According to r2SCAN, Zr2P2O (space group C2/m, No. 12) (-3% (100) biaxial strain, out-of-plane dimension fixed) has a min. optical phonon freq. at Γ (imag. as negative) of 111.9 cm⁻¹.
At the MACE-MPA-0 (machine-learned potential) level, Sc3Pt2Al (space group Immm, No. 71) (-1% biaxial strain parallel to (001)) shows a min. optical phonon freq. at Γ (imag. as negative) of 55.41 cm⁻¹.
At the r²SCAN+D3(BJ) level, As2Se3 (space group P-3m1) (+2.4% biaxial strain in the (0001) plane) shows a min. optical phonon freq. at Γ (imag. as negative) of -47.63 cm⁻¹.
According to PBEsol, PbHfO3 (space group R3m, No. 160) has a min. optical phonon freq. at Γ (imag. as negative) of 69.50 cm⁻¹.